First-principles data

At the r2SCAN+U level, BaMnFeF7 (C2/c) shows a second-order elastic constant C11 of 90.5 GPa, a second-order elastic constant C12 of 57.0 GPa, a second-order elastic constant C13 of 41.7 GPa, a second-order elastic constant C22 of 115 GPa, a second-order elastic constant C23 of 46.6 GPa and a second-order elastic constant C33 of 124 GPa.
At the r2SCAN+rVV10 level, ZrSnS3 (P21/m) shows a second-order elastic constant C44 of 8.1 GPa, a second-order elastic constant C55 of 13.4 GPa, a second-order elastic constant C66 of 30.2 GPa, a second-order elastic constant C15 of 3.0 GPa, a second-order elastic constant C25 of -0.7 GPa and a second-order elastic constant C35 of 1.0 GPa.